Computed values

r2SCAN+rVV10 gives TiSi(210) on an AlGaN2(010) [wurtzite (10-10)] substrate a shortest distance across of 1.83 Å and an interface dipole of 0.10 eV.
r2SCAN gives Zr3MnO [Pm-3m] (-3% uniaxial strain along [110]) a magnetic moment of 0.55 μB per atom.